amorphous Ni₃B₂ | r2SCAN meta-GGA (remark: a learned potential made the glass; not converged) | thermopower at 300 K: -0.5 μV K⁻¹
amorphous tungsten-titanium-zinc (57 at.% W, 35 at.% Ti and 8 at.% Zn) | r2SCAN meta-GGA (remark: a learned potential made the glass; some cells are partly ordered; not converged) | thermopower at 300 K: 2.5 μV K⁻¹